r2SCAN run on Ca3HfPt4 (space group P4/mmm) finished: hull distance = 30 meV per atom, cohesive energy per atom = 5.42 eV atom⁻¹, DOS at EF = 0.42 per eV per atom, bare electronic specific heat coefficient γ = 8.00 mJ/(mol K²), volumetric mass density = 11 g/cm³, spin-orbit-corrected formation energy per atom = -0.955 eV atom⁻¹
r2SCAN run on Pt2CoFe5 (space group I4/mmm) finished: hull distance = 55 meV per atom, cohesive energy per atom = 5.12 eV atom⁻¹, DOS at EF = 0.59 per eV per atom, bare electronic specific heat coefficient γ = 11.12 mJ/(mol K²), volumetric mass density = 11.63 g/cm³, spin-orbit-corrected formation energy per atom = -0.188 eV atom⁻¹
r2SCAN+rVV10 run on Y4S3 (space group R-3m) finished: hull distance = 19 meV per atom, cohesive energy per atom = 5.77 eV atom⁻¹, DOS at EF = 0.36 per eV per atom, bare electronic specific heat coefficient γ = 6.02 mJ/(mol K²), volumetric mass density = 4.65 g/cm³
r2SCAN run on Sc2As (space group Pnma) finished: hull distance = 41 meV per atom, cohesive energy per atom = 4.71 eV atom⁻¹, DOS at EF = 0.52 per eV per atom, bare electronic specific heat coefficient γ = 3.63 mJ/(mol K²), volumetric mass density = 4.56 g/cm³